With DFT-PBEsol, we obtain for Cu in Fm-3m a unit cell volume of 45.72 Å³ and a number of atoms in the cell of 4. With DFT-r2SCAN, we obtain for monoclinic Sc₈MnZn₂ in C2/m a volume of the conventional unit cell of 471.5 Å³ and a number of formula units Z of 2. Calculations on orthorhombic CoHfTiO₅ in Cmc2₁ with DFT-PBE yield a volume of the conventional unit cell of 402.2 Å³, a number of formula units Z of 4 and a volume per atom of 12.57 Å³. With DFT-PBE, we obtain for orthorhombic Si₃TiO₈ in Cmmm a cell volume V (Z = 2) of 255.8 Å³.